{"compound": "Sn2ScNaO6", "space_group": "R3", "method": "SevenNet-l3i5+D3(BJ) (machine-learned potential)", "VRH shear modulus G [GPa]": 67.12, "Hill Young's modulus E_H [GPa]": 173.9, "elastic modulus C11 [GPa]": 247.4, "elastic modulus C12 [GPa]": 116.3, "elastic modulus C13 [GPa]": 89.37, "elastic modulus C33 [GPa]": 201.4}
{"compound": "V2NAs", "space_group": "P6_3/mmc", "method": "PET-OMAD-S (machine-learned potential)", "VRH shear modulus G [GPa]": 88.55, "Hill Young's modulus E_H [GPa]": 231.5, "elastic modulus C11 [GPa]": 289.2, "elastic modulus C12 [GPa]": 130.0, "elastic modulus C13 [GPa]": 169.8, "elastic modulus C33 [GPa]": 284.9}
{"compound": "Sc2Ir11AuIn2", "space_group": "I4/mmm", "method": "PET-OMat-S (machine-learned potential)", "VRH shear modulus G [GPa]": 96.08, "Hill Young's modulus E_H [GPa]": 251.4, "elastic modulus C11 [GPa]": 369.6, "elastic modulus C12 [GPa]": 102.4, "elastic modulus C13 [GPa]": 182.7, "elastic modulus C33 [GPa]": 290.2}
{"compound": "TiZn2Se4", "space_group": "I-42m", "method": "SevenNet-0 (machine-learned potential)", "VRH shear modulus G [GPa]": 12.99, "Hill Young's modulus E_H [GPa]": 33.18, "elastic modulus C11 [GPa]": 33.78, "elastic modulus C12 [GPa]": 18.76, "elastic modulus C13 [GPa]": 19.68, "elastic modulus C33 [GPa]": 40.30}
{"compound": "rock-salt ZnO", "space_group": "Fm-3m", "measured": "ZnO (P63mc): Young's modulus = 116 GPa (ceramic, 298 K, 1.8% porosity); ZnO (zincite, P63mc): shear modulus = 44.2 GPa (polycrystal, 298 K, 99% dense, ultrasonic interferometry)", "method": "DFT (PBEsol)", "VRH shear modulus G [GPa]": 69.47, "Hill Young's modulus E_H [GPa]": 185.8, "elastic modulus C11 [GPa]": 259.3, "elastic modulus C12 [GPa]": 155.0, "elastic modulus C44 [GPa]": 84.19, "highest phonon frequency at q = 0 for the cell used in the calculation [cm-1]": 454.6}
{"compound": "Au2AlCaBa", "space_group": "I-4m2", "method": "PET-OMAD-S (machine-learned potential)", "VRH shear modulus G [GPa]": 7.28, "Hill Young's modulus E_H [GPa]": 20.87, "elastic modulus C11 [GPa]": 56.90, "elastic modulus C12 [GPa]": 55.83, "elastic modulus C13 [GPa]": 44.30, "elastic modulus C33 [GPa]": 69.68}
{"compound": "AlCuCo3Ti", "space_group": "Amm2", "method": "MACE-MPA-0 (machine-learned potential)", "VRH shear modulus G [GPa]": 58.00, "Hill Young's modulus E_H [GPa]": 155.7, "ν_H": 0.342, "v_L (polycrystal) [km s⁻¹]": 5.824, "transverse acoustic velocity v_T in polycrystalline form [km s⁻¹]": 2.854, "θ_D from elastic constants [K]": 414.0}
{"compound": "Mo5NbTi2", "space_group": "P4/mmm", "method": "PET-OMAD-S (machine-learned potential)", "VRH shear modulus G [GPa]": 45.97, "Hill Young's modulus E_H [GPa]": 127.9, "highest phonon frequency at q = 0 for the cell used in the calculation [cm-1]": 289.1, "energy difference ΔE with respect to the I4/mmm ordered configuration [meV atom⁻¹]": 0.895, "ν_H": 0.391, "v_L (polycrystal) [km s⁻¹]": 5.359}
{"compound": "Sn2AgYS4", "space_group": "P2/m", "method": "DFT (PBEsol)", "VRH shear modulus G [GPa]": 26.44, "Hill Young's modulus E_H [GPa]": 70.44, "ν_H": 0.332, "v_L (polycrystal) [km s⁻¹]": 4.474, "transverse acoustic velocity v_T in polycrystalline form [km s⁻¹]": 2.243}
{"compound": "Ag5Y2Si2", "space_group": "P4/mmm", "system": "at the lattice parameters of Y2Pd5Si2", "method": "SevenNet-l3i5 (machine-learned potential)", "VRH shear modulus G [GPa]": 40.15, "Hill Young's modulus E_H [GPa]": 109.2, "elastic modulus C11 [GPa]": 169.0, "elastic modulus C12 [GPa]": 107.3, "elastic modulus C13 [GPa]": 111.2, "elastic modulus C33 [GPa]": 176.2}
{"compound": "Al3Co3VNb2Li3", "space_group": "Imm2", "method": "DFT (PBEsol)", "VRH shear modulus G [GPa]": 98.31, "Hill Young's modulus E_H [GPa]": 242.9, "highest phonon frequency at q = 0 for the cell used in the calculation [cm-1]": 537.1, "mixing energy relative to LiNbCoAl and LiVCoAl in the F-43m structure [meV atom⁻¹]": 8.290, "ν_H": 0.235, "v_L (polycrystal) [km s⁻¹]": 7.037}
{"compound": "Ga5N2AsSb2", "space_group": "Cm", "method": "PET-MAD-S 1.6 (machine-learned potential)", "VRH shear modulus G [GPa]": 40.68, "Hill Young's modulus E_H [GPa]": 103.9, "ν_H": 0.278, "v_L (polycrystal) [km s⁻¹]": 4.705, "transverse acoustic velocity v_T in polycrystalline form [km s⁻¹]": 2.611, "θ_D from elastic constants [K]": 322.6}